At the r²SCAN level, AgScY2 [Imm2, no. 44] shows a wavelength at the reflectance minimum of 630 nm and a reflectivity at the dip wavelength of 46 %.
According to r²SCAN, Sr2AgSn3 [Pmm2] has a Re ε_r at 633 nm wavelength of 6.0 and an imaginary dielectric function ε_2(633 nm) of 20.
At the r²SCAN level, Nb6AlSn [Pm-3] shows a wavelength at the reflectance minimum of 490 nm and a reflectivity at the dip wavelength of 53 %.
According to r2SCAN+rVV10, C12H12F5NO4Ti [P-1, no. 2] has an energy above the convex hull of 385 meV per atom, a cohesive energy per atom of 4.86 eV atom⁻¹ and a density of 1.95 g/cm^3.
At the r2SCAN+rVV10 level, C7H13NO2S2 [P21, no. 4] shows a N 2p electron count per atom (filled states) of 3.3, a band center ε_2p − E_VBM of occupied N states of -4.74 eV, a S 3p electron count per atom (filled states) of 4.0 and a band center ε_3p − E_VBM of occupied S states of -2.19 eV.
According to r2SCAN+rVV10 shifted to the HSE06 gap, ordered Mg0.5Cd0.5Te [Pmn21, no. 31] has a real part of the refractive index for E ∥ a at 589 nm of 2.69, a refractive index along the b axis at 589 nm of 2.67 and a refractive index at 589 nm for light polarized along c of 2.68.
According to r2SCAN+rVV10, amorphous C (density 3.464 g/cm³) (remark: a learned potential made the glass; the glass is under strong stress) has a c_v (harmonic, 100 K) of 0.0288 J/g·K, a c_v (harmonic, 150 K) of 0.105 J/g·K, a c_v (harmonic, 200 K) of 0.230 J/g·K, a c_v (harmonic, 250 K) of 0.388 J/g·K, a c_v (harmonic, 300 K) of 0.558 J/g·K and a c_v (harmonic, 400 K) of 0.884 J/g·K.
According to r²SCAN, Ca on Ga's site next to Fe on Ga's site in wurtzite GaN [P63mc] has an ε(+/0) − E_v of 0.02 eV and an ε(0/-) − E_v of 0.72 eV.
According to HSE, GaSnAgF6 [P3, no. 143] has a calculated band gap of 5.00 eV.
At the r²SCAN level, TaTiC2 [P4/mmm, no. 123] shows a worst-axis resistivity scaling figure of merit ρ_0 × λ of 9.64 ×10⁻¹⁶ Ω m².
According to r2SCAN+rVV10, MgSbBr6 [R-3m] has a shortest Sb–Br distance of 2.69 Å and a shortest Mg–Br distance of 2.71 Å.
According to r2SCAN+rVV10, K2Ce2US6 [C2/m] has an enthalpy of formation of -2.02 eV atom⁻¹.